PET-OMAD-S+D3(BJ) (machine-learned potential) gives Cs2RbIrH6 (Fm-3m) a compression modulus of 28 GPa.